Calculated properties

r2SCAN+rVV10 with HSE06 band edges gives the WN (0001) (P-6m2)/InF3 (01-12) (R-3c) interface (remark: this method failed a lab check: a barrier's change between two metals on one substrate) a Schottky barrier Φ_n of 0.99 eV and a Schottky barrier Φ_p of 5.44 eV.
r2SCAN with HSE06 band edges gives an AuGa2 contact on ZnTe (110) (remark: this method failed a lab check: a barrier's change between two contacts on one III–V crystal; this method failed a lab check: a barrier's change between two nitrides or other such compounds on Si or Ge) a Schottky barrier Φ_n of 1.17 eV and a Schottky barrier Φ_p of 0.79 eV.
r2SCAN+rVV10 with HSE06 band edges gives the Au (100) (Fm-3m)/ZnGa2O4 (100) (Fd-3m) interface (remark: this method failed a lab check: a barrier's change between two metals on one substrate) a Schottky barrier Φ_n of 0.419 eV and a Schottky barrier Φ_p of 4.00 eV.
r2SCAN+rVV10 with HSE06 band edges predicts that the interface between Ni (001) and Ti-ended PbTiO3 (100) (tetragonal perovskite type) has a Schottky barrier Φ_n of 0.88 eV.